DFT results

formula	space group	functional	result
YbNi₃Ga₂	No. 191	DFT-r2SCAN	unit cell volume 262.8 Å³; number of atoms in the cell 18
Rh₅Ni	No. 123	MACE-MPA-0 (machine-learned potential)	cell volume V (Z = 1) 82.30 Å³
CaMn₂N₂	No. 164	r2SCAN+rVV10	cell volume V 62.40 Å³; number of formula units Z 1; volume per atom 12.48 Å³
Sr₇CaN₄	No. 160	WC	volume of the conventional unit cell (hexagonal axes) 981.9 Å³; number of atoms in the cell 36
Ca₃Ir₂CrO₉	No. 63	PBE+U	unit cell volume (Z = 4) 722.4 Å³
FrTlCl₂	No. 166	r2SCAN+rVV10	cell volume (hexagonal axes) 451.1 Å³; number of atoms in the cell 12
Ge2HfNbO6	P4/mmm	DFT-PBE	volume of the unit cell 133.4 Å³; number of atoms in the cell 10; volume per atom 13.34 Å³
CoNiW₂P₄	No. 164	PET-OMat-S (machine-learned potential)	cell volume 107.4 Å³; number of atoms in the cell 8